Ta2Se (C2/m)
functional: r²SCAN
states at the Fermi level per eV per atom of its element (Ta 5d): 0.63
states at the Fermi level per eV per atom of its element (Se 4p): 0.12

GaZr4N3 (P63/mmc)
functional: r²SCAN
absorption of a small sphere in water (400 to 700 nm): 20 μm²/μm³
absorption of a small sphere in water (700 to 1350 nm): 3.8 μm²/μm³

ZnGexSi1−xP2 (x = 0.25) (I-42d), random alloy
functional: HSE
calculated band gap: 2.0 eV

half-Heusler TiIrAs (F-43m), (110) surface, 8.3 Å film
functional: HSE
calculated smallest direct gap: 0.507 eV

Sr2AgPuO6 (C2/m)
functional: r²SCAN
volume: 15 Å³ per atom

LaCu2Ga (R-3m)
functional: r²SCAN
volume: 19 Å³ per atom

AcCrO4 (P21/c)
functional: r2SCAN+U
calculated least direct gap: 0.59 eV

Tl3Pr2DyTe6 (C2/m)
functional: r2SCAN+rVV10
volume: 36 Å³ per atom

ZrSnSeS3 (Pmn21), at 300 K
functional: r2SCAN+rVV10
median free path (heat carriers): 36 nm
median speed (heat carriers): 2.7 km/s
median lifetime (heat carriers): 12 ps

Cs6PaO6 (R-3)
functional: r2SCAN+rVV10
nearest neighbours (Pa–O): 2.17 Å
nearest neighbours (Cs–O): 2.83 Å

Rb3ICl2 (P-3m1)
functional: r2SCAN+rVV10 shifted to the HSE06 gap
onset of direct absorption at 1 per μm: 4.93 eV
calculated onset above band gap: 0.14 eV
onset of direct absorption at 10 per μm: 6.14 eV
direct absorption at 589 nm: 0.00 per μm
efficiency of an ideal solar cell 0.5 μm thick by direct absorption: 0.0 %

Cs4KI5 (I4/mmm)
functional: HSE
calculated least direct gap: 4.89 eV
calculated band gap with spin-orbit coupling: 4.55 eV
calculated least direct gap with spin-orbit coupling: 4.55 eV

Rb3FeS3 (P21/c)
functional: r2SCAN+rVV10
nearest neighbours (Fe–S): 2.25 Å
nearest neighbours (Rb–S): 3.18 Å

Sc2SnTe4 (Pnma), temperature: 300
functional: Boltzmann equation in r2SCAN
mean width of the phonons, as a share of their frequency, at 300 K by the Boltzmann equation in r2SCAN: 17.78 %

Ba2Y3Si2O8F5 (Pba2)
functional: r²SCAN
highest phonon frequency: 1016 cm-1
highest longitudinal phonon frequency at gamma: 1015 cm-1
mean phonon frequency: 351 cm-1
Debye temperature of the mean phonon frequency: 673 K
widest phonon gap: 249 cm-1
zero point energy: 65.3 meV/atom

Ba6AgZn5 (Cmmm)
functional: r²SCAN
bulk modulus: 23 GPa